* strontium thiogallate in Cccm: DFT-r2SCAN average partial charge on strontium by Bader partitioning 1.60 e, average partial charge on gallium by Bader partitioning 1.32 e, average partial charge on sulfur by Bader partitioning -1.06 e
* Sc2Fe3Ru in P63/mmc: DFT-r2SCAN average partial charge on scandium by Bader partitioning 1.48 e, average partial charge on iron by Bader partitioning -0.48 e, average partial charge on ruthenium by Bader partitioning -1.52 e
* magnesium hafnate in R3c: DFT-r2SCAN average partial charge on magnesium by Bader partitioning 1.76 e, average partial charge on hafnium by Bader partitioning 2.71 e, average partial charge on oxygen by Bader partitioning -1.49 e
* K2NaPdF6 in I4/mmm: DFT-r2SCAN average partial charge on potassium by Bader partitioning 0.91 e, average partial charge on sodium by Bader partitioning 0.90 e, average partial charge on palladium by Bader partitioning 1.59 e, average partial charge on fluorine by Bader partitioning -0.72 e
* Ni3FeTe4 in P-43m: DFT-r2SCAN average partial charge on nickel by Bader partitioning 0.06 e, average partial charge on iron by Bader partitioning 0.59 e, average partial charge on tellurium by Bader partitioning -0.19 e
* Li8N2Te in I41md: DFT-r2SCAN average partial charge on lithium by Bader partitioning 0.85 e, average partial charge on nitrogen by Bader partitioning -2.50 e, average partial charge on tellurium by Bader partitioning -1.81 e
* Rb2Zn3PuF12 in C2/m: r2SCAN+U average partial charge on rubidium by Bader partitioning 0.93 e, average partial charge on zinc by Bader partitioning 1.52 e, average partial charge on plutonium by Bader partitioning 2.80 e, average partial charge on fluorine by Bader partitioning -0.77 e
* MgTi5S10 in P-1: DFT-r2SCAN average partial charge on magnesium by Bader partitioning 1.71 e, average partial charge on titanium by Bader partitioning 1.81 e, average partial charge on sulfur by Bader partitioning -1.08 e
* Ce2NiN2 in I4/mmm: DFT-r2SCAN average partial charge on cerium by Bader partitioning 1.71 e, average partial charge on nickel by Bader partitioning -0.20 e, average partial charge on nitrogen by Bader partitioning -1.61 e
* C2H3KN10O3 in P21/c: r2SCAN+rVV10 average partial charge on potassium by Bader partitioning 0.89 e, average partial charge on carbon by Bader partitioning 1.54 e, average partial charge on oxygen by Bader partitioning -0.78 e, average partial charge on nitrogen by Bader partitioning -0.35 e, average partial charge on hydrogen by Bader partitioning 0.60 e
* Nb5Al3 in I4/mcm: DFT-r2SCAN average partial charge on niobium by Bader partitioning 0.21 e
* TiMn6Sn6 in P6/mmm: DFT-r2SCAN average partial charge on titanium by Bader partitioning 1.20 e, average partial charge on manganese by Bader partitioning 0.28 e, average partial charge on tin by Bader partitioning -0.48 e
* Ti2Nb3Mo2 in C2/m: DFT-r2SCAN average partial charge on titanium by Bader partitioning 0.95 e, average partial charge on niobium by Bader partitioning -0.10 e, average partial charge on molybdenum by Bader partitioning -0.80 e
* PbTiS3 in Pnma: DFT-r2SCAN average partial charge on lead by Bader partitioning 1.10 e, average partial charge on titanium by Bader partitioning 1.89 e, average partial charge on sulfur by Bader partitioning -1.00 e
* Tl2Sn3I8 in C2/m: r2SCAN+rVV10 average partial charge on thallium by Bader partitioning 0.62 e, average partial charge on tin by Bader partitioning 0.98 e, average partial charge on iodine by Bader partitioning -0.52 e
* Ga4Al2Bi in C2/m: DFT-r2SCAN average partial charge on gallium by Bader partitioning -0.28 e, average partial charge on aluminum by Bader partitioning 0.53 e, average partial charge on bismuth by Bader partitioning 0.03 e
* Rh2NbSn in I4/mmm: DFT-r2SCAN average partial charge on rhodium by Bader partitioning -0.78 e, average partial charge on niobium by Bader partitioning 1.26 e, average partial charge on tin by Bader partitioning 0.29 e
* YMgPdAu in F-43m: DFT-r2SCAN average partial charge on yttrium by Bader partitioning 1.74 e, average partial charge on magnesium by Bader partitioning 1.54 e, average partial charge on palladium by Bader partitioning -1.49 e, average partial charge on gold by Bader partitioning -1.80 e
* strontium tantalum oxynitride in Pmn21: DFT-r2SCAN average partial charge on strontium by Bader partitioning 1.60 e, average partial charge on tantalum by Bader partitioning 2.82 e, average partial charge on oxygen by Bader partitioning -1.38 e, average partial charge on nitrogen by Bader partitioning -1.66 e
* CaRhPtAl5 in Imm2: DFT-r2SCAN average partial charge on calcium by Bader partitioning 1.42 e, average partial charge on rhodium by Bader partitioning -4.08 e, average partial charge on platinum by Bader partitioning -4.15 e, average partial charge on aluminum by Bader partitioning 1.36 e
* AgCuCl4 in C2/c: r2SCAN+U+rVV10 average partial charge on silver by Bader partitioning 0.82 e, average partial charge on copper by Bader partitioning 1.01 e, average partial charge on chlorine by Bader partitioning -0.46 e
* Ga7Sn6 in R-3m: DFT-r2SCAN average partial charge on gallium by Bader partitioning -0.03 e, average partial charge on tin by Bader partitioning 0.04 e
* CdBeTe2 in Pmn21: r2SCAN+rVV10 average partial charge on cadmium by Bader partitioning 0.58 e, average partial charge on beryllium by Bader partitioning 1.55 e, average partial charge on tellurium by Bader partitioning -1.07 e
* LaNiIn3 in I4mm: DFT-r2SCAN average partial charge on lanthanum by Bader partitioning 1.46 e, average partial charge on nickel by Bader partitioning -0.67 e, average partial charge on indium by Bader partitioning -0.26 e
* YBi2RuO8 in Cmmm: DFT-r2SCAN average partial charge on yttrium by Bader partitioning 2.29 e, average partial charge on bismuth by Bader partitioning 2.30 e, average partial charge on ruthenium by Bader partitioning 2.12 e, average partial charge on oxygen by Bader partitioning -1.12 e
* K7CaY2B15O30 in R32: DFT-r2SCAN average partial charge on potassium by Bader partitioning 0.89 e, average partial charge on calcium by Bader partitioning 1.65 e, average partial charge on yttrium by Bader partitioning 2.33 e, average partial charge on boron by Bader partitioning 2.42 e, average partial charge on oxygen by Bader partitioning -1.63 e
* La6Sb5Se in C2/m: r2SCAN+rVV10 average partial charge on lanthanum by Bader partitioning 1.60 e, average partial charge on antimony by Bader partitioning -1.63 e, average partial charge on selenium by Bader partitioning -1.41 e
* YPd3B in P4mm: DFT-r2SCAN average partial charge on yttrium by Bader partitioning 1.84 e, average partial charge on palladium by Bader partitioning -0.62 e, average partial charge on boron by Bader partitioning 0.02 e
* C8H5F in P21: r2SCAN+rVV10 average partial charge on carbon by Bader partitioning 0.02 e, average partial charge on fluorine by Bader partitioning -0.69 e
* CsSr(N3)3 in C2/c: DFT-r2SCAN average partial charge on cesium by Bader partitioning 0.89 e, average partial charge on strontium by Bader partitioning 1.68 e, average partial charge on nitrogen by Bader partitioning -0.29 e
* Y7CoS5 in Cmcm: DFT-r2SCAN average partial charge on yttrium by Bader partitioning 1.57 e, average partial charge on cobalt by Bader partitioning -2.54 e, average partial charge on sulfur by Bader partitioning -1.69 e
* ScNbSnC in P-6m2: DFT-r2SCAN average partial charge on scandium by Bader partitioning 1.57 e, average partial charge on niobium by Bader partitioning 1.30 e, average partial charge on tin by Bader partitioning -0.86 e, average partial charge on carbon by Bader partitioning -2.01 e